Calculations on monoclinic Ga2Au4Sc3 in No. 12 with r²SCAN yield a cell volume V (18 atoms) of 331.0 Å³.
With r2SCAN+rVV10, we obtain for monoclinic CdAg2GeSe4 in No. 7 a cell volume (16 atoms) of 415.4 Å³.
Calculations on trigonal Ru2Ta in No. 164 with r²SCAN yield a volume of the conventional unit cell (6 atoms) of 90.06 Å³.
With LDA, we obtain for tetragonal ordered HgSn0.5Ge0.5As2 in No. 121 a volume of the unit cell (16 atoms) of 416.3 Å³.
With r²SCAN, we obtain for tetragonal HgCu2SiS4 in No. 121 a unit cell volume (Z = 2) of 307.2 Å³.
Calculations on trigonal LiSbTeO6 in No. 163 with r²SCAN yield a unit cell volume (18 atoms) of 219.8 Å³.
With r²SCAN, we obtain for tetragonal CuNaO in No. 139 a cell volume V of 355.4 Å³ and a number of formula units Z of 8.
With PBEsol, we obtain for orthorhombic PtNbTa4 in No. 38 a volume of the unit cell (12 atoms) of 204.7 Å³.
With MACE-MPA-0 (machine-learned potential), we obtain for tetragonal Mo2LaSi2C in No. 123 a cell volume V of 100.2 Å³ and a number of formula units Z of 1.
Calculations on orthorhombic GaOBr in No. 59 with LDA yield a unit cell volume (Z = 2) of 101.3 Å³ and a volume per atom of 16.89 Å³.
Calculations on tetragonal Hg3AgCsO4 in No. 113 with r²SCAN yield a volume of the conventional unit cell of 386.5 Å³, a number of atoms in the cell of 18 and a volume per atom of 21.47 Å³.
Calculations on triclinic Hf2Br6Cl in No. 2 with vdW-DF-cx yield a conventional cell volume (18 atoms) of 545.9 Å³.
Calculations on orthorhombic Ru2VTa3 in No. 65 with PBE yield a unit-cell volume (12 atoms) of 189.7 Å³.
Calculations on triclinic W14Na5O44 in No. 2 with r²SCAN yield a volume of the unit cell of 850.5 Å³ and a number of formula units Z of 1.
Calculations on orthorhombic Sb2Se3 in No. 62 with SevenNet-l3i5+D3(BJ) (machine-learned potential) yield a volume of the conventional unit cell (Z = 4) of 528.2 Å³.
Calculations on ScGaO3 in R3c with PBE yield a unit cell volume (hexagonal axes, Z = 6) of 328.8 Å³.
Calculations on trigonal Ta3TiCN3 in No. 156 with MACE-MPA-0 (machine-learned potential) yield a unit-cell volume (Z = 1) of 84.98 Å³ and a volume per atom of 10.62 Å³.
Calculations on trigonal PtRh2Cd6 in No. 164 with PBEsol yield a unit-cell volume of 156.7 Å³ and a number of atoms in the cell of 9.
Calculations on AlV2C MAX phase in No. 194 with PBEsol yield a cell volume V of 93.95 Å³ and a number of formula units Z of 2.
With r²SCAN, we obtain for cubic FeO in No. 225 a volume of the conventional unit cell (8 atoms) of 77.60 Å³.
Calculations on tetragonal Hf4CAs4 in No. 139 with PET-OMat-S (machine-learned potential) yield a cell volume V (18 atoms) of 465.9 Å³.
Calculations on TaVC2 in Pmmn with TM yield a unit-cell volume of 80.44 Å³ and a number of atoms in the cell of 8.
Calculations on monoclinic V2Nb2CN3 in No. 10 with SevenNet-0 (machine-learned potential) yield a conventional cell volume (Z = 1) of 79.71 Å³.
With rev-vdW-DF2, we obtain for monoclinic PdSb2S6 in No. 12 a unit cell volume of 388.5 Å³, a number of formula units Z of 2 and a volume per atom of 21.59 Å³.